First-principles data

r²SCAN+SOC predicts that orthorhombic NbP2S8 in No. 64 (remark: The undoped crystal's own electrons and holes change the coefficient by 10 μV/K or more up to 10¹⁸ per cm³ at 900 K, and the second set's often at heavier doping and lower temperature too. Those values hang on the gap, and on giving electrons and holes the same relaxation time. r2SCAN usually makes a gap too narrow. HSE06 gives these bands a gap of 2.25 eV; The holes are so heavy that they may hop rather than move in bands, which the calculation assumes) has a Seebeck coefficient α at 900 K without doping of -776 μV K⁻¹. r²SCAN+U predicts that GaAlCrF6 in C2 has a formation energy per atom of -2.92 eV per atom. r2SCAN predicts that tetragonal Se4SnZn2 in No. 121 has a net spin moment of 0.00 μB/atom. PBEsol predicts that Hg3STe2 in Cmc21 has a volume per atom of 31.1 Å3/atom. r2SCAN predicts that monoclinic Cu5Ni2Zn2 in No. 8 has an intensity reflection coefficient at 450 nm of 60 %, an intensity reflection coefficient at 550 nm of 65 %, an intensity reflection coefficient at 633 nm of 67 % and an intensity reflection coefficient at 650 nm of 68 %. mBEEF predicts that cubic Ag3Pt in No. 221 (remark: doubtful: it includes the strain energy of another functional's geometry) has a formation energy per atom of 0.04 eV per atom. r²SCAN+rVV10 shifted to the HSE06 gap predicts that monoclinic Ag2BaS2Se2Si in No. 5 has a theoretical absorption threshold measured from the band-gap energy of 1.30 eV, a direct optical absorption onset E_onset at 10 μm⁻¹ of 3.39 eV, a direct absorption coefficient at 589 nm of 0.13 per μm and a photovoltaic efficiency limit of a 0.5 μm film from direct optical transitions of 6.1 %. r²SCAN+rVV10 predicts that orthorhombic P4Pt3 in No. 61 has a volume per atom of 16.3 Å3/atom.